First-principles data

r²SCAN run on PdPtF6 [R-3], at 300 K finished: third-order anharmonic force in classically sampled thermal configurations as a percent of the harmonic force = 17, percentage share of four-phonon interactions in the scattering of heat-conducting phonons = 12, wave-like tunneling share of κL in percent = 3
r²SCAN run on Li16Nb2ON8 [R-3], at 300 K finished: third-order anharmonic force in classically sampled thermal configurations as a percent of the harmonic force = 15, percentage share of four-phonon interactions in the scattering of heat-conducting phonons = 5, wave-like tunneling share of κL in percent = 19
r²SCAN run on CaLa4Si3O13 [P63], at 600 K finished: third-order anharmonic force in classically sampled thermal configurations as a percent of the harmonic force = 20, percentage share of four-phonon interactions in the scattering of heat-conducting phonons = 24, wave-like tunneling share of κL in percent = 53
r²SCAN run on Mg2GeO4 [Pnma], at 600 K finished: third-order anharmonic force in classically sampled thermal configurations as a percent of the harmonic force = 21, percentage share of four-phonon interactions in the scattering of heat-conducting phonons = 11, wave-like tunneling share of κL in percent = 17
r²SCAN run on Li2Ag2TiS4 [I-42m], at 300 K finished: third-order anharmonic force in classically sampled thermal configurations as a percent of the harmonic force = 21, percentage share of four-phonon interactions in the scattering of heat-conducting phonons = 26, wave-like tunneling share of κL in percent = 8
r2SCAN+rVV10 run on Ga3AlSb4 [P-43m], at 600 K finished: third-order anharmonic force in classically sampled thermal configurations as a percent of the harmonic force = 24, percentage share of four-phonon interactions in the scattering of heat-conducting phonons = 35, wave-like tunneling share of κL in percent = 1
r2SCAN+rVV10 run on BiAsSe [Pnma], at 600 K finished: third-order anharmonic force in classically sampled thermal configurations as a percent of the harmonic force = 26, percentage share of four-phonon interactions in the scattering of heat-conducting phonons = 20, wave-like tunneling share of κL in percent = 8
r2SCAN+rVV10 run on BaCa2Sb2 [P-3m1], at 300 K finished: third-order anharmonic force in classically sampled thermal configurations as a percent of the harmonic force = 20, percentage share of four-phonon interactions in the scattering of heat-conducting phonons = 10, wave-like tunneling share of κL in percent = 1
r2SCAN+U run on Co7O2(AsO6)(AsO4) [Imma], at 300 K finished: third-order anharmonic force in classically sampled thermal configurations as a percent of the harmonic force = 16, percentage share of four-phonon interactions in the scattering of heat-conducting phonons = 4, wave-like tunneling share of κL in percent = 7
r2SCAN+rVV10 run on AuIn5Te8 [C2], at 600 K finished: third-order anharmonic force in classically sampled thermal configurations as a percent of the harmonic force = 29, percentage share of four-phonon interactions in the scattering of heat-conducting phonons = 34, wave-like tunneling share of κL in percent = 26
r²SCAN run on BiAlO3 [Pcca], at 300 K finished: third-order anharmonic force in classically sampled thermal configurations as a percent of the harmonic force = 14, percentage share of four-phonon interactions in the scattering of heat-conducting phonons = 11, wave-like tunneling share of κL in percent = 11
r²SCAN run on B-type Sc2O3, at 300 K finished: third-order anharmonic force in classically sampled thermal configurations as a percent of the harmonic force = 13, percentage share of four-phonon interactions in the scattering of heat-conducting phonons = 9, wave-like tunneling share of κL in percent = 14